DFT results

According to r²SCAN, ordered Mg0.25Cd0.25Zn0.5O (space group I-42m, tetragonal) has a Cv (T = 50 K) of 8.0 J/(mol K), a Cv (T = 100 K) of 17.4 J/(mol K), a Cv (T = 200 K) of 31.8 J/(mol K), a Cv (T = 298 K) of 39.6 J/(mol K), a Cv (T = 600 K) of 46.8 J/(mol K) and a Cv (T = 1000 K) of 48.8 J/(mol K). At the r²SCAN level, HfBa2O2S2 (space group I4/mmm, tetragonal) shows a Cv (T = 50 K) of 44.8 J/(mol K), a Cv (T = 100 K) of 94.5 J/(mol K), a Cv (T = 200 K) of 140.7 J/(mol K), a Cv (T = 298 K) of 156.8 J/(mol K), a Cv (T = 600 K) of 170.1 J/(mol K) and a Cv (T = 1000 K) of 172.9 J/(mol K). According to r²SCAN, PbNa4O4 (space group P-1, triclinic) has a Cv (T = 50 K) of 38.7 J/(mol K), a Cv (T = 100 K) of 102.6 J/(mol K), a Cv (T = 200 K) of 168.3 J/(mol K), a Cv (T = 298 K) of 193.5 J/(mol K), a Cv (T = 600 K) of 216.0 J/(mol K) and a Cv (T = 1000 K) of 221.4 J/(mol K). According to r2SCAN+U, IrCoSrO6 (space group P312, trigonal) has a Cv (T = 50 K) of 29.7 J/(mol K), a Cv (T = 100 K) of 69.3 J/(mol K), a Cv (T = 200 K) of 131.4 J/(mol K), a Cv (T = 298 K) of 168.3 J/(mol K), a Cv (T = 600 K) of 207.0 J/(mol K) and a Cv (T = 1000 K) of 217.8 J/(mol K).